Calculated properties

crystal & symmetry & system & theory & result \\
\hline
Ti$_{2}$NbAl$_{5}$ & P4/mmm, tetragonal & - & PET-OMAD-S (machine-learned potential) & lowest Γ-point phonon frequency excluding acoustic modes (imaginary reported as negative) 149.9 cm^-1 \\
ordered W$_{0.5}$Mo$_{0.5}$Te$_{0.5}$S$_{1.5}$ & - & 2D sheet & optB88-vdW & enthalpy of mixing from the two-dimensional end members WMoTe$_{4}$ and WMoS$_{4}$ of the same structure type -33.23 meV per atom \\